| Formula | Symmetry | Functional | Result |
|---|---|---|---|
| Cs$_{2}$AgAlSb$_{2}$ | Ibam | r2SCAN+rVV10 | V$_{zz}$ at the Cs nucleus 1.25 ×10²¹ V/m²; η of the EFG at Cs 0.95; abs(C$_{Q}$) for Cs 0.104 MHz; max. NQR freq. (Cs) 0.020 MHz; V$_{zz}$ at the Ag nucleus 3.24 ×10²¹ V/m²; η of the EFG at Ag 0.00 |
| Sr$_{2}$Ni$_{2}$Cu | R$\bar{3}$m | r2SCAN+rVV10 | V$_{zz}$ at the Sr nucleus -3.69 ×10²¹ V/m²; η of the EFG at Sr 0.00; abs(C$_{Q}$) for Sr 27.2 MHz; max. NQR freq. (Sr) 4.54 MHz; V$_{zz}$ at the Ni nucleus 4.62 ×10²¹ V/m²; η of the EFG at Ni 0.00 |